DFT results

r2SCAN+rVV10 with HSE06 band edges gives the Im-3m K(111)/P6_3/mmc BN(0001) interface (remark: this method failed a lab check: a barrier's change between two metals on one substrate) a Schottky barrier Φn of 0.53 eV and a Schottky barrier Φp of 4.99 eV.
r²SCAN predicts that the 99Ru Mössbauer parameters of orthorhombic Ca2LaRu [Pnma, No. 62] has an isomeric shift of ruthenium referred to Ru metal of -0.18 mm/s.
r²SCAN predicts that Ca2YZn6 [P6/mmm] has a spectral reflectance R(λ) at 450 nm of 63 %, a spectral reflectance R(λ) at 550 nm of 69 %, a spectral reflectance R(λ) at 633 nm of 74 % and a spectral reflectance R(λ) at 650 nm of 74 %.
r2SCAN+rVV10 gives monoclinic Li2SnBr4 [C2/m, No. 12] an enthalpy of formation of -1.3 eV per atom.
r²SCAN predicts that trigonal magnesium tantalate [P321, No. 150] (for T = 300 K) has a lattice contribution to the thermal conductivity along a within one grain of size 100 nm of 3.4 W/(m·K), an intragrain lattice thermal conductivity along b for a grain size of 100 nm of 3.4 W/(m·K) and a κL along c in a single 100 nm grain of 5.6 W/(m·K).
r²SCAN gives monoclinic phosphorus [P2/m, No. 10] (uniaxial strain ∥ [010]: -0.5%) (remark: doubtful: the gap is so narrow that the bands may be crossed or inverted) a calculated minimum direct band gap of 0.321 eV. In the lab, unstrained P (black phosphorus, Cmce) shows a band gap of 0.3 eV (direct).
r2SCAN+U predicts that monoclinic Li4NiSb2O8 [P2_1/c, No. 14] has a calculated E_gap of 2.4 eV.
r²SCAN predicts that La7Co2Ag2 [Imm2] has an electric field gradient (EFG) Vzz at cobalt nuclei of 4.23 ×10²¹ V/m², an asymmetry parameter of the electric field gradient at Co of 0.56, an unsigned quadrupole coupling constant (QCC) of Co of 42.9 MHz and a max. NQR freq. (Co) of 8.90 MHz.
r²SCAN predicts that ScMg3Pd2 [Pmc21] has an average Bader volume of Sc of 12.5 Å³, an average Bader volume of Mg of 7.1 Å³ and an average Bader volume of Pd of 39.5 Å³.
HSE06 gives monoclinic Mn3OF5 [C2/m, No. 12] a calculated E_gap of 0.0 eV.
r²SCAN predicts that monoclinic CaAl2SiO6 [C2, No. 5] (remark: signs depend on the cell's orientation) has a frequency-doubling coefficient d22 of -0.49 pm/V, a frequency-doubling coefficient d23 of 0.34 pm/V, a frequency-doubling coefficient d16 of 0.03 pm/V and a frequency-doubling coefficient d14 of 0.02 pm/V.
r2SCAN+U predicts that triclinic MgTi2O4 [P1, No. 1] has an average partial charge on magnesium by Bader partitioning of 1.75 e, an average partial charge on titanium by Bader partitioning of 2.01 e and an average partial charge on oxygen by Bader partitioning of -1.44 e.
r2SCAN+rVV10 predicts that BiMg2Se3F [P21/m] has an enthalpy of formation of -1.6 eV per atom.
r²SCAN predicts that tetragonal Li6GeSbSe2 [I4/mmm, No. 139] has an ωp,mid/ωp,max (principal values) of 1, a total solar absorptance of a smooth, flat surface of 47 %, a visible light transmittance of a film 10 nm thick of 76 %, a −ε′/ε″ (633 nm) of 0.87, a R at 633 nm of 56 % and a polarization contrast in reflectance at 633 nm of 53 points.
r2SCAN+rVV10 predicts that Fm-3m Pd(111) on a C2/c Y2MoO6(110) substrate has a minimum interfacial distance of 2.10 Å and a dipole-induced potential shift at the interface of -0.46 eV.
r²SCAN gives tetragonal MoNi9Al2 [P4/mmm, No. 123] a volume of 11 Å³ per atom.
r2SCAN+U predicts that tetragonal CaMnO2 [P4/mmm, No. 123] has a me* (DOS) of 0.34 m_0, a NC (300 K) of 4.9e+18 per cm³, an energy separation to the next conduction band of the same spin of 0.93 eV, a hole effective mass of 3.3 m_0, a DOS effective mass m*_DOS (holes) of 6.9 m_0 and a valence band effective density of states Nv at 300 K of 4.5e+20 per cm³.
r2SCAN+rVV10 predicts that orthorhombic RbKAg2Br4 [I222, No. 23] has an unsigned quadrupole coupling constant (QCC) of K of 1.05 MHz, a max. NQR freq. (K) of 0.559 MHz, an electric field gradient (EFG) Vzz at silver nuclei of -15.0 ×10²¹ V/m², an asymmetry parameter of the electric field gradient at Ag of 0.37, an electric field gradient (EFG) Vzz at bromine nuclei of 23.7 ×10²¹ V/m² and an asymmetry parameter of the electric field gradient at Br of 0.12.
r²SCAN predicts that orthorhombic zinc tantalate [Pbcn, No. 60] (for T = 300 K) has a median mean free path Λ of thermal energy carriers of 23 nm, a median group speed of heat-conducting phonon modes of 2.3 km/s and a thermal-conductivity-weighted median phonon lifetime of 7.9 ps.
r2SCAN+U gives cubic Ca3FeScSi3O12 [Ia-3, No. 206] a shortest Si–O bond length of 1.64 Å, a shortest Fe–O bond length of 2.04 Å, a shortest Sc–O bond length of 2.08 Å and a shortest Ca–O bond length of 2.37 Å.
HSE06+SOC predicts that mobile holes (h⁺) in triclinic RbY(SeO3)Cl2 [P-1, No. 2] (remark: The holes are so heavy that they may hop rather than move in bands, which the calculation assumes) has a (PF/τ)_max (300 K) of 5.5 ×10¹⁰ W/(m K² s), a (PF/τ)_max (600 K) of 7.3 ×10¹⁰ W/(m K² s) and a (PF/τ)_max (900 K) of 8.0 ×10¹⁰ W/(m K² s).
r2SCAN+U gives orthorhombic perovskite sodium uranate(V) an O rms displacement from equilibrium along a, ⟨u_a²⟩^(1/2), at 298 K of 0.101 Å, a root-mean-square displacement of oxygen atoms along b at 298 K of 0.102 Å and an rms vibrational amplitude of oxygen in the c direction at 298 K of 0.097 Å.
r²SCAN gives orthorhombic Cu2AuGa [Pmmn, No. 59] (remark: metallic, and in good metals electrons carry most of the heat) a Pugh's ratio B/G of 3.62, a P-wave velocity VP of 4.09 km/s, a S-wave velocity VS of 1.84 km/s, a mean sound speed of 2.07 km/s, a Debye temp. of 257 K and an amorphous limit of the lattice thermal conductivity of 0.75 W/(m·K).
r²SCAN predicts that rhombohedral In6Al7(10-11) [R-3m, No. 166] (14.3-Å-thick slab) has an E_vac − EF of 4.1 eV.